Simulation summary

Compound & Symmetry & Method & Share of polar phonons in the pure crystal's scattering of electrons at 600 K [%] & Ratio of the best axis's peak power factor with electrons at 600 K by AMSET to the worst axis's at that doping & Peak power factor with electrons at 600 K by AMSET along the best axis [μW/(cm K²)] & Conductivity with 10¹⁹ electrons per cm³ at 600 K by AMSET [S/cm] & Mobility with 10¹⁹ electrons per cm³ at 600 K by AMSET [cm²/(V s)] \\
\hline
Cu₂CdSiSe₃S & Cm, #8 & AMSET without the carriers' screening of phonons (r²SCAN's bands fitted to HSE06's, with spin-orbit coupling) & 94 & 1.1 & 5.7 & 178 & 111 \\